First-principles data

| Formula | Space group | System | Functional | Surface ionization energy [eV] |
|---|---|---|---|---|
| BaVF₆ | R3̄m, No. 166 | (112̄0)-oriented surface, d_slab = 11.1 Å | r2SCAN | 6.26 |